Calculated properties

When the Mn-Cu-Al compound MnCu4Al5 (P4/mmm, No. 123) (-2.25% equibiaxial strain in (100)) is calculated with DFT-PBEsol, the net magnetic moment is 0.10 μB/atom. When the mercury tin sulfide HgSn4S8 (R-3m, No. 166) is calculated with r2SCAN+rVV10, the net magnetic moment is 0.00 μB/atom. We ran r2SCAN+rVV10 on the sodium molybdenum selenide NaMo3Se3 (P6_3/m, No. 176) and found that its net magnetic moment is 0.00 μB/atom. We ran DFT (r2SCAN) on mullite-type Al5O6(BO3) and found that its net magnetic moment is 0.00 μB/atom. When Ag3Bi4O12 (Im-3) is calculated with DFT (r2SCAN), the net magnetic moment is 0.00 μB/atom. We ran r2SCAN+U on the silver cobalt fluoride Ag3CoF6 (Immm, No. 71) and found that its net magnetic moment is 0.00 μB/atom. We ran DFT (r2SCAN) on the Co-Ni-In compound Co2NiIn3 (I4/mmm, No. 139) (ordered, space group I4/mmm, 67% unlike pairs) and found that its net magnetic moment is 0.36 μB/atom. When AgCu2ThCl8 (P-1) is calculated with r2SCAN+rVV10, the net magnetic moment is 0.00 μB/atom. When the Sc-Hf-Ni compound ScHfNi10 (Pmmm, No. 47) is calculated with DFT (r2SCAN), the net magnetic moment is 0.29 μB/atom. We ran r2SCAN+rVV10 on RbAgGeF6 (P312, No. 149) and found that its net magnetic moment is 0.00 μB/atom. We ran r2SCAN+U on Li4NiSi2O7 (P1) and found that its net magnetic moment is 0.00 μB/atom. When UAs2 (uranium diarsenide) (P4/nmm, No. 129) is calculated with PBEsol+SOC, the net magnetic moment is 0.35 μB/atom. When Na2BaSiO4 (P2_1/m, No. 11) is calculated with DFT (r2SCAN), the net magnetic moment is 0.00 μB/atom. We ran DFT (r2SCAN) on La6FeGa2 (P-62m) and found that its net magnetic moment is 0.00 μB/atom. When the Fe-Co-Pd-Ni compound FeCoPd4Ni10 (C2/m, No. 12) ([010] axis strained by +1%, remaining dimensions unchanged) is calculated with BEEF-vdW, the net magnetic moment is 0.73 μB/atom. We ran DFT (r2SCAN) on the calcium cobalt silicide Ca2Co12Si7 (P-6, No. 174) and found that its net magnetic moment is 0.00 μB/atom. We ran DFT (r2SCAN) on the tin oxide Sn5O6 (P2_1/c, No. 14) and found that its net magnetic moment is 0.00 μB/atom. We ran DFT (r2SCAN) on Ti2In3 (P4/m) and found that its net magnetic moment is 0.00 μB/atom. When the Li-Sc-In compound LiSc5In3 (P6_3/mcm, No. 193) is calculated with DFT (r2SCAN) (remark: the magnetic order is undecided), the net magnetic moment is 0.00 μB/atom. We ran PBEsol+SOC on the Ti-Co-In compound TiCo2In (Fm-3m, No. 225) and found that its net magnetic moment is 0.26 μB/atom. When LiMg3Zn (R3m) is calculated with DFT (r2SCAN), the net magnetic moment is 0.00 μB/atom. We ran r2SCAN+rVV10 on the Sc-Pd-Cu compound Sc2PdCu (Fm-3m, No. 225) and found that its net magnetic moment is 0.00 μB/atom. We ran r2SCAN+D3 on the Ti-Au compound TiAu2 (I4/mmm, No. 139) (remark: in its own antiferromagnetic order) and found that its net magnetic moment is 0.00 μB/atom. We ran r2SCAN+U+rVV10 on Fe2(SeO3)3 (P1) and found that its net magnetic moment is 0.00 μB/atom. We ran hybrid DFT (HSE06) on Ti3Zn2In (Cmmm) and found that its net magnetic moment is 0.59 μB/atom. When the calcium titanium oxide Ca3TiO5 (P1, No. 1) is calculated with DFT (r2SCAN), the net magnetic moment is 0.00 μB/atom. When Zr21Si6C6N22 (P-3m1, No. 164) is calculated with DFT-PBEsol, the net magnetic moment is 0.00 μB/atom. We ran DFT (r2SCAN) on CuGa2O(SeO3)3 (Pmna, No. 53) and found that its net magnetic moment is 0.00 μB/atom. We ran DFT (r2SCAN) on Gd3NbO7 (Pc) and found that its net magnetic moment is 0.00 μB/atom. When the Ti-Co compound TiCo7 (P-6m2, No. 187) (+0.75% equibiaxial strain in (0001)) is calculated with DFT (r2SCAN) (remark: doubtful), the net magnetic moment is 1.21 μB/atom. When NpIBr3 (Pmma, No. 51) is calculated with r2SCAN+rVV10, the net magnetic moment is 0.00 μB/atom. We ran DFT (r2SCAN) on Hf3BN5 (P2/m, No. 10) and found that its net magnetic moment is 0.00 μB/atom.